DFT results

Formula & Symmetry & Theory & Result \\
\hline
CuPt-type CuGaS$_{2}$ & - & r²SCAN & cell volume (hexagonal axes, Z = 3) 225.5 Å³ \\
Sc(AsF$_{6}$)F$_{2}$ & P$\bar{1}$, No. 2 & r²SCAN & unit cell volume (Z = 4) 557.6 Å³ \\
LiAu$_{2}$Si & Fm$\bar{3}$m, No. 225 & PET-OMat-S (machine-learned potential) & cell volume 248.9 Å³; number of formula units Z 4 \\
KAgSe & P4/nmm, No. 129 & r²SCAN & unit-cell volume (6 atoms) 156.4 Å³ \\
BaSrBi$_{4}$O$_{12}$ & C2/m, No. 12 & r²SCAN & unit-cell volume 606.1 Å³; number of formula units Z 2 \\
In$_{2}$AlP$_{3}$ & P$\bar{3}$m1, No. 164 & LDA & volume of the unit cell (Z = 1) 111.3 Å³ \\
Zr6AuAg & I4/mmm & PET-OMat-S (machine-learned potential) & cell volume V 346.7 Å³; number of formula units Z 2 \\
C12H12CdI2N6 & P-1 & r2SCAN+rVV10 & unit cell volume 390.7 Å³; number of atoms in the cell 33 \\
CoFe & Pm$\bar{3}$m, No. 221 & MACE-MPA-0 (machine-learned potential) & cell volume (2 atoms) 23.32 Å³ \\
KGa(SO$_{4}$)$_{2}$ & P$\bar{3}$, No. 147 & HSE06 & cell volume (12 atoms) 163.6 Å³ \\
InAs & P6$_{3}$/mmc, No. 194 & PBE & unit cell volume (Z = 2) 96.44 Å³; volume per atom 24.11 Å³ \\
MgNi3C & Pm-3m & r²SCAN & cell volume V 54.10 Å³; number of formula units Z 1 \\
Rh5Mn & P-3m1 & PBEsol & unit-cell volume (6 atoms) 78.50 Å³ \\
Th$_{2}$Rh$_{3}$Sn$_{5}$ & Cmc2$_{1}$, No. 36 & r²SCAN & unit cell volume (40 atoms) 879.6 Å³ \\
HfPdSi & Pnma, No. 62 & r²SCAN & unit-cell volume (Z = 4) 191.9 Å³ \\
Sr$_{2}$MgIn$_{3}$ & Cm, No. 8 & HSE06 & unit cell volume (12 atoms) 363.6 Å³ \\